Simulation summary

Compound & Symmetry & Functional & Result \\
\hline
Sr$_{2}$PdF$_{6}$ & #64 & r²SCAN & volume of the unit cell (36 atoms) 559.1 Å³ \\
AuAg$_{2}$Sn & #164 & GGA-PBEsol & volume of the unit cell 75.06 Å³; number of formula units Z 1; volume per atom 18.77 Å³ \\
PbSi3Sn4 & Cm & vdW-DF-C09 & volume of the unit cell 482.7 Å³; number of atoms in the cell 16 \\
MgInAlS$_{4}$ & #91 & r2SCAN+rVV10 & volume of the unit cell (Z = 4) 570.6 Å³ \\
Ca8RhAg2 & C2/m & r²SCAN & volume of the unit cell (Z = 2) 675.6 Å³; volume per atom 30.71 Å³ \\
TiNbRu$_{3}$Al$_{3}$ & #25 & r²SCAN & volume of the unit cell 118.3 Å³; number of atoms in the cell 8 \\
GaI3Cl6 & R-3 & rev-vdW-DF2 & volume of the unit cell (hexagonal axes) 902.4 Å³; number of formula units Z 3 \\
ScTiZn & #129 & BEEF-vdW & volume of the unit cell (Z = 2) 111.3 Å³; volume per atom 18.55 Å³ \\
Pt$_{4}$Cu$_{3}$Sn & #139 & r²SCAN & volume of the unit cell 230.5 Å³; number of formula units Z 2 \\
AuBe5-type HfNi$_{5}$ & - & OFR2 & volume of the unit cell (Z = 4) 286.1 Å³ \\
RbCoO$_{2}$ & #129 & r2SCAN+U & volume of the unit cell 123.4 Å³; number of formula units Z 2; volume per atom 15.42 Å³ \\
Ba$_{6}$ZnN$_{3}$ & #176 & r²SCAN & volume of the unit cell 666.2 Å³; number of atoms in the cell 20; volume per atom 33.31 Å³ \\
H$_{2}$InI$_{5}$ & #1 & r2SCAN+D3(BJ) & volume of the unit cell (8 atoms) 290.3 Å³ \\
TaRh & #51 & GGA-PBEsol & volume of the unit cell (Z = 6) 184.6 Å³ \\
GeNbCSn & #25 & optB88-vdW & volume of the unit cell 85.19 Å³; number of atoms in the cell 4 \\
Mn$_{5}$O$_{8}$ & #166 & r2SCAN+U & volume of the unit cell (hexagonal axes) 417.3 Å³; number of formula units Z 3; volume per atom 10.70 Å³ \\